Calculated properties

When Y2TiPt3Ga4 in P-4m2 is calculated with r2SCAN, the volume of the unit cell is 185.0 Å³, the number of atoms in the cell is 10 and the volume per atom is 18.50 Å³.

We ran WC on HYO2 in Pmn21 and found that its unit cell volume (Z = 2) is 89.92 Å³.

When TlPb2Se3 in Immm is calculated with r2SCAN+rVV10, the unit cell volume (12 atoms) is 340.1 Å³ and the volume per atom is 28.34 Å³.

When Heusler Pd2TiSn in Fm-3m is calculated with optB88-vdW, the unit-cell volume (16 atoms) is 269.4 Å³ and the volume per atom is 16.84 Å³.

We ran r2SCAN on Y2Sc3In4 in Pnma and found that its conventional cell volume is 920.2 Å³ and its number of formula units Z is 4.

We ran PET-OMat-S (machine-learned potential) on K3ZnHg2Sb3 in R32 and found that its cell volume V (hexagonal axes, 27 atoms) is 956.4 Å³.

We ran r2SCAN+rVV10 on RbTlPbBr6 in P312 and found that its conventional cell volume (Z = 1) is 345.9 Å³.

When PrAcN2 in P63mc is calculated with r2SCAN, the unit cell volume is 185.7 Å³, the number of formula units Z is 2 and the volume per atom is 23.21 Å³.

When FrHPo in Amm2 is calculated with HSE06, the volume of the unit cell (Z = 4) is 470.2 Å³ and the volume per atom is 39.18 Å³.

We ran PET-MAD-S 1.6+D3(BJ) (machine-learned potential) on HfS2 in C2/m and found that its volume of the conventional unit cell is 134.2 Å³ and its number of atoms in the cell is 6.

We ran PBE on ZnCdIn2Al2O8 in Imm2 and found that its volume of the unit cell (28 atoms) is 337.9 Å³.

When Heusler Pd2ZrAl in Fm-3m is calculated with r2SCAN, the unit cell volume is 266.1 Å³ and the number of formula units Z is 4.

When CoPtNi6 in P4/mmm is calculated with SevenNet-l3i5 (machine-learned potential), the volume of the unit cell (Z = 1) is 91.98 Å³.

We ran PBE+D3(BJ) on Mo4ReS10 in Cm and found that its conventional cell volume is 511.3 Å³, its number of atoms in the cell is 30 and its volume per atom is 17.04 Å³.

We ran SG4 on BaHgIn in P63/mmc and found that its unit cell volume is 184.5 Å³, its number of formula units Z is 2 and its volume per atom is 30.76 Å³.

When Si2SeS3 in C2 is calculated with SevenNet-l3i5+D3(BJ) (machine-learned potential), the cell volume V is 266.6 Å³, the number of formula units Z is 2 and the volume per atom is 22.22 Å³.